DFT results

formula	symmetry	method	result
barium strontium iodide Ba3SrI8	I4/mmm	r2SCAN+rVV10	volume of the conventional unit cell (24 atoms) 1094 Å³
ThRh2Si2	I4/mmm	r2SCAN	cell volume (10 atoms) 170.5 Å³
MnCu47Sn16	Cm	r2SCAN	conventional cell volume (128 atoms) 1806 Å³; volume per atom 14.11 Å³
indium titanium oxide In2TiO3	Pnma	PBEsol	conventional cell volume (24 atoms) 410.9 Å³; volume per atom 17.12 Å³
niobium tungsten carbide Nb4W2C3	C2/m	r2SCAN	unit cell volume 242.9 Å³; number of atoms in the cell 18
MgGe2O5	Cmcm	PBEsol	cell volume 342.7 Å³; number of atoms in the cell 32; volume per atom 10.71 Å³
Ga3P2Sb	P3m1	PBEsol	conventional cell volume 136.5 Å³; number of atoms in the cell 6; volume per atom 22.76 Å³
Zn3Hg2S4Se	I-4m2	Stillinger-Weber (force field)	cell volume V 445.6 Å³; number of formula units Z 2
NdThCo4	R3m	r2SCAN	conventional cell volume (hexagonal axes) 293.4 Å³; number of formula units Z 3
hafnium nickel silicide HfNi2Si2	I4/mmm	HSEsol	cell volume (10 atoms) 130.7 Å³
A15 Ta	-	PBEsol	volume of the conventional unit cell (8 atoms) 144.6 Å³
Ba3ZnTe2O9	P-3m1	r2SCAN	volume of the conventional unit cell (Z = 1) 215.5 Å³
tantalum tungsten arsenide TaWAs2	Imm2	LDA	conventional cell volume (8 atoms) 129.2 Å³
WSiO4	P-421m	PBE	volume of the conventional unit cell (12 atoms) 114.9 Å³; volume per atom 9.572 Å³
SrPdP2O6	R3	rSCAN	conventional cell volume (hexagonal axes) 474.5 Å³; number of atoms in the cell 30
Sr2Mn(PO4)(P2O7)	P21/c	r2SCAN+U	unit cell volume (Z = 4) 862.2 Å³
titanium ruthenium oxide TiRu7O16	Immm	r2SCAN	volume of the conventional unit cell (48 atoms) 505.4 Å³
neptunium bromide NpBr3	P63/m	HSE06	unit-cell volume 242.9 Å³; number of formula units Z 2
calcium strontium titanium oxide CaSrTi2O6	Amm2	PBEsol	unit cell volume 233.6 Å³; number of formula units Z 2
CH3NH3SnBr3	Pm	r2SCAN+rVV10	cell volume (Z = 1) 199.4 Å³
Fe4Co2Al3Si3	Imm2	PBEsol	conventional cell volume 255.1 Å³; number of atoms in the cell 24
CsHgPO4	I-4	PBE	unit cell volume 275.0 Å³; number of formula units Z 2; volume per atom 19.64 Å³
Ga5Ge	Cmmm	r2SCAN	cell volume 217.2 Å³; number of formula units Z 2; volume per atom 18.10 Å³
C18H12P4	P-1	r2SCAN+D3(BJ)	unit-cell volume (34 atoms) 425.3 Å³; volume per atom 12.51 Å³